DFT results

## Ag2BeGeS4 (I-4, no. 82), missing Ge atom (v_Ge), growth conditions most conducive to defect formation
r2SCAN with HSE06 band edges results
remark: further charges may be stable
formation energy (charge -4, Fermi level at VBM): 10.37 eV

## GaNZr2 (R3m, no. 160)
PBEsol results
C13: 97.56 GPa
C33: 261.5 GPa
C44: 99.41 GPa
direction-averaged Drude plasma frequency: 3.819 eV
bare in-plane plasma frequency ω_p,ab: 4.174 eV
ħω_p,c: 2.985 eV

## ordered Hg0.75Cd0.25S (I-42m, no. 121), Cd(3d5/2) photoemission peak
HSE06 results
core-level-to-VBM binding energy difference: 401.62 eV

## MgPbS4SnZn (P2/m, no. 10), -1.2% [010] uniaxial strain
CHGNet 0.3.0 (machine-learned potential) results
cell volume per atom: 21.2 Å3/atom

## LaPS (Pnma, no. 62)
r2SCAN+SOC results
remark: The undoped crystal's own electrons and holes change the coefficient by 10 μV/K or more up to 10¹⁹ per cm³ at 600 K and up to 10²⁰ at 900 K, and the second set's often at heavier doping and lower temperature too. Those values, of which some even have their sign reversed, hang on the gap, and on giving electrons and holes the same relaxation time. r2SCAN usually makes a gap too narrow. HSE06 gives these bands a gap of 0.73 eV
intrinsic a-axis conductivity normalised by the relaxation time τ at 300 K: 0.00027 ×10¹⁸ per Ω m s
intrinsic a-axis conductivity normalised by the relaxation time τ at 600 K: 0.075 ×10¹⁸ per Ω m s
intrinsic a-axis conductivity normalised by the relaxation time τ at 900 K: 0.61 ×10¹⁸ per Ω m s
intrinsic σ/τ along b at 300 K: 0.00024 ×10¹⁸ per Ω m s
intrinsic σ/τ along b at 600 K: 0.068 ×10¹⁸ per Ω m s
intrinsic σ/τ along b at 900 K: 0.54 ×10¹⁸ per Ω m s

## KNaS3Sn (Cmcm, no. 63)
r2SCAN+rVV10 results
formation energy from the elements: -1.01 eV atom⁻¹

## CaLaNi6Pd2B2 (P6/mmm)
r²SCAN results
formation energy from the elements: -0.43 eV atom⁻¹

## AsF2K5O4 (Amm2, no. 38)
HSE06 results
calculated VBM–CBM gap: 5.38 eV

## HfWC2 (P63/mmc)
r²SCAN results
formation energy from the elements: -0.61 eV atom⁻¹

## LiTa3O8 (110) deposited on YFeO3 (100)
r2SCAN+rVV10 results
ideal work of separation: 1.33 J m-2
shortest distance across the interface: 1.90 Å
interfacial dipole shift: 1.71 eV

## Cd2Fe3Si (R-3m)
PBEsol results
S-wave velocity of the polycrystalline material: 2.957 km s⁻¹
θ_D^el: 409.5 K

## CIn2NV4 (P-3m1, no. 164)
PBEsol+DMFT results
maximum long-time d-shell magnetic moment in the paramagnetic phase: 0.288 μB
largest unscreened (instantaneous) d-shell local moment: 1.862 μB
mass enhancement m*/m: 1.318

## HgO6OsSr2 (R3, no. 146)
r²SCAN results
cell volume per atom: 16.5 Å3/atom

## Sr2Ir2Zn3 (C2/m)
r²SCAN results
formation energy from the elements: -0.37 eV atom⁻¹

## Hf2S10SnTi2 (C2/m, no. 12), +0.8% (100) biaxial strain
r2SCAN+D3(BJ) results
a-axis lattice constant: 21.79 Å
lattice parameter b: 3.576 Å
lattice constant c: 8.537 Å
D_calc: 4.604 g cm⁻³
⟨d_NN⟩: 2.464 Å
smallest first-neighbour distance of titanium: 2.391 Å

## F2HgIRb (P2_1/m, no. 11)
r2SCAN+rVV10 results
effective mass of electrons: 0.59 m₀